Simulation summary

compound, space group, system, method, remark, result, observed
GeV4Se4S4, F-43m, -, r²SCAN, -, mean Bader atomic volume of germanium 16.3 Å^3; mean Bader atomic volume of vanadium 10.0 Å^3; mean Bader atomic volume of selenium 26.6 Å^3; mean Bader atomic volume of sulfur 22.8 Å^3, -
hexagonal LaPtP, "P63/mmc, No. 194", on the lattice of LaPtAs, r²SCAN, doubtful, phonon resistivity ρ_ph perpendicular to c at room temperature 50.58 μΩ·cm; e-ph resistivity at room temperature (I ∥ c) 175.7 μΩ·cm; e-ph coupling constant 0.182; electronic mean free path ℓ at room temperature 9.156 nm, -
hexagonal Laves phase Be2W, -, "neutral antisite W on the Be sublattice (W_{Be}) (site 2 of 2), 36-atom cell", HSE, -, N(E) within ~0.4 eV of E_F 0.231 states/eV per atom, -
tetragonal K2ZnSnO4, "I-4, No. 82", -, r²SCAN, -, m_e* 0.41 m_0, -
cubic ZnCo4Se8, "F-43m, No. 216", -, r²SCAN, -, "lightness (L*) 70; CIELAB a* (+ red, − green) 1; yellowness (b*) 3; C* 3", -
BaMg2AgIn, I4mm, -, LDA, -, volume per atom 26.2 Å3/atom, -
trigonal C8H5F3N2, "P32, No. 145", -, r2SCAN+rVV10, -, occupation n_2p per F atom 5.1; occupied F 2p band centre relative to the VBM -6.06 eV, -
SrGa2O4, Pnma, -, HSE, -, "calculated smallest direct band-gap energy E_g,dir 4.68 eV; calculated E_gap with SO coupling 4.68 eV", SrGa2O4 (phase not stated): optical gap 4.7 eV (optical absorption)
cubic MgZrCuAg, "F-43m, No. 216", -, r²SCAN, -, unscreened free-carrier plasma energy ħω_p 4.24 eV; lowest plasmon energy 12.81 eV; solar absorptance α_s (opaque) 44 %; T_vis of a 10 nm film 32 %; absorptive part ε_2 of the interband dielectric function averaged from 800 to 2500 nm 32, -
orthorhombic Ac2RhSi3, "Fmmm, No. 69", -, r²SCAN, -, absorptive part of the interband relative permittivity at 3 eV 16; absorptive part of the interband relative permittivity at 5 eV 8.8, -
BaAgGa2Si, Imm2, -, r²SCAN, -, shear modulus 35.4 GPa; E 88.9 GPa; Poisson's ratio 0.26; density ρ 6.22 g/cm³; bulk modulus B 60.3 GPa; universal anisotropy index (5G_V/G_R + K_V/K_R − 6) 0.34, -
"cubic CdS (110) deposited on cubic BaSnO3 (110), coincidence cell 3", -, -, r2SCAN+rVV10, -, work per unit area to separate the interface into two free surfaces 0.694 J m-2; minimum atom–atom distance between film and substrate 1.64 Å; dipole potential step across the interface 0.322 eV, -